According to TPSS, 4H diamond (carbon) (P6₃/mmc, No. 194) has a unit cell volume (8 atoms) of 45.61 Å³.

At the SevenNet-0 (machine-learned potential) level, CrRe₂MoO₁₂ (chromium rhenium molybdenum oxide) (P4mm, No. 99) shows a unit cell volume (Z = 1) of 224.3 Å³.

At the DFT (r2SCAN) level, intermetallic Ag₃Ga₁₁ (Cm, No. 8) shows a unit cell volume of 532.0 Å³, a number of formula units Z of 2 and a volume per atom of 19.00 Å³.

According to DFT-PBE, Fe6Co (C2/m) has a volume of the unit cell of 160.9 Å³ and a number of formula units Z of 2.